Crystal & Space group & Case & Theory & Volume per atom [Å3/atom] \\
\hline
CCu2Se3 & P1, triclinic & - & r2SCAN+rVV10 & 19.3 \\
F6Rb3Sc & Fm-3m, cubic & - & PET-MAD-S 1.6 (machine-learned potential) & 19.7 \\
RbCdF3 & R-3c & - & r²SCAN & 17.1 \\
Ce3O9Pu2 & I-4m2, tetragonal & - & r2SCAN+U & 14.6 \\
ScHf3B2BiS & P3m1 & - & r²SCAN & 17.8 \\
Fe3Mn13 & Amm2, orthorhombic & +2.4% biaxial strain in the (100) plane & MEAM (force field) & 12.5 \\
Cu2Se3Si & Imm2, orthorhombic & - & DFT-LDA & 19.9 \\
Nb16O32SnSr7 & Cm, monoclinic & - & r2SCANh & 13.3 \\
CrLiO4P & P21/m, monoclinic & - & r2SCAN+U & 10.5 \\
Ag2Cs2Cu2TaTe8V & P1, triclinic & - & r2SCAN+rVV10 & 33.0 \\
Ba4H17Y3 & R-3, rhombohedral & - & r²SCAN & 14.1 \\
BaS4Se3 & P3, trigonal & - & r2SCAN+rVV10 & 27.8 \\
AgBiCuK4Sb & Cm, monoclinic & +1.5% uniaxial strain along [001] & PET-OMAD-S (machine-learned potential) & 33.2 \\
ordered Hf0.5Ti0.5B2 & Immm, orthorhombic & - & BEEF-vdW & 9.3 \\
Zn2SnSiO6 & R3 & - & HSE & 10.2 \\
AuCuGeMnSe4 & I-4, tetragonal & - & GGA-PBEsol & 22.9 \\
ZrNbW2Ge2 & P4mm & - & GGA-PBEsol & 16.8 \\
AlAu2Ni & P4mm, tetragonal & - & r²SCAN & 14.7 \\
Ga2IrRu & Fm-3m, cubic & - & HSE & 13.5 \\
MgPbSSe & Cm, monoclinic & - & MACE-MPA-0 (machine-learned potential) & 24.3 \\
CeO4Sn & P4/nmm, tetragonal & 2 + 2 superlattice & r²SCAN & 12.2 \\
Dy6O12U & P21/c, monoclinic & - & r²SCAN & 14.0 \\
Hf3VCN2 & I4mm & - & SG4 & 12.5 \\
SnGeN2 & I-42d & - & HSE & 14.3 \\
Sc5Se2 & C2/c, monoclinic & - & r²SCAN & 22.0 \\
Cs3GaO6Tl2 & C2/m, monoclinic & +1.5% biaxial strain in the (010) plane & GGA-PBEsol & 17.0 \\
GaKS4Si & I-4, tetragonal & I-4 order with 100% unlike pairs & SevenNet-l3i5 (machine-learned potential) & 26.1 \\
Zn3Se2S & Cmc21 & - & HSE06+D3 & 21.2 \\
Mg2CdZn2S5 & P21 & - & r²SCAN & 21.9 \\
N4TiVZr2 & R3m, rhombohedral & - & r2SCAN+D3(BJ)-ATM & 10.5 \\
AuBa8N4 & R-3m, rhombohedral & - & r2SCAN+rVV10 & 32.8 \\
Ti2ZnSb3 & P-4m2 & - & LAK & 21.0 \\